Calculated properties

r²SCAN+D3(BJ)-ATM predicts that LiBiTi2O6 [P4mm] has a lowest zone-center optical phonon frequency (negative if imaginary) of 65.63 cm^-1, an orientationally averaged electronic relative permittivity ε_r,∞ of 4.852, an isotropically averaged refractive index n(λ → ∞) of 2.203 and a linear birefringence (e-ray index minus o-ray index) of -0.037.
r²SCAN+rVV10 with HSE06 band edges gives I4/mmm Ba2ZnN2(110) on I-42d AgInS2(101) a valence band offset (Ba2ZnN2 relative to AgInS2) of 0.44 eV and a conduction band offset (Ba2ZnN2 relative to AgInS2) of 0.17 eV.
r²SCAN predicts that MgSc2Pt2 [Immm] has an a of 4.342 Å, a unit-cell parameter b of 5.652 Å, a lattice constant c of 7.667 Å, a D_calc of 8.901 g/cm3 and an average nearest-neighbor distance of 2.683 Å.
HSE06 predicts that a C12H8Cl2FeN4(001) slab [P21/c, no. 14] (a half layer of H termination above a half layer of H, C, CH, C, Cl, N, H, N, C, C, FeC2, C, C, N, H, N, Cl, C, CH, C, 2 H, 2 H and C, from the bulk band edges) has a surface electron affinity χ of 2.78 eV.
r²SCAN predicts that MgSr5 [C2/m, no. 12] has a cohesive energy E_c of 1.77 eV per atom and a D_calc of 2.53 g/cm3.
r²SCAN+rVV10 gives the (0001) surface of alpha-Mg3Bi2 [P-3m1] (ending in Mg over Bi) a mean tensile surface stress (τ_11 + τ_22)/2 of 0.1 N/m.
r²SCAN + spin-orbit coupling gives CdBiAgF6 [P-6, no. 174] a spin splitting ΔE_VB of 140 meV, a conduction band spin-splitting energy of 19 meV and a spin-splitting coefficient α_CB of 0.20 eV Å.
r²SCAN gives ordered Sn0.5Ge0.5F3 [C2/c, no. 15] an electron occupation of the 5s subshell per tin atom of 1.8, a tin 5s band centre (filled states only, valence band top at zero) of -2.31 eV, an electron occupation of the 5p subshell per tin atom of 0.7, a tin 5p band centre (filled states only, valence band top at zero) of -3.73 eV, an electron occupation of the 4s subshell per germanium atom of 0.5 and a germanium 4s band centre (filled states only, valence band top at zero) of -8.45 eV.